Calculated properties

Ni2AlP in P21/c by r²SCAN -> mean Ni Bader volume 13.9 Å³, mean Al Bader volume 6.9 Å³, mean P Bader volume 14.2 Å³